First-principles data

Task: estimate the r2SCAN meta-GGA result for Y10Ga3Bi3 (P-62m).
Answer: shear modulus 42.6 GPa, Young's modulus 104 GPa, Poisson ratio 0.22, density 6.43 g/cm³, hydrostatic bulk modulus 62.3 GPa and universal anisotropy index 0.08

Q: What does r2SCAN meta-GGA give for BaB$_2$C$_{16}$ (C2/m)?
A: The shear modulus is 70 GPa and the Young's modulus is 168 GPa.

Q: What does r2SCAN meta-GGA give for SrPt$_3$Ag$_2$ intermetallic (P6/mmm)?
A: The shear modulus is 56.2 GPa, the Young's modulus is 148 GPa, the Poisson ratio is 0.31, the density is 12.6 g/cm³, the hydrostatic bulk modulus is 131 GPa and the universal anisotropy index is 0.25.

Q: What does r2SCAN meta-GGA give for the calcium lanthanum gallium oxide CaLaGaO$_4$ (Pnma)?
A: The shear modulus is 45.1 GPa, the Young's modulus is 120 GPa, the Poisson ratio is 0.33, the density is 4.80 g/cm³, the hydrostatic bulk modulus is 114 GPa and the universal anisotropy index is 0.10.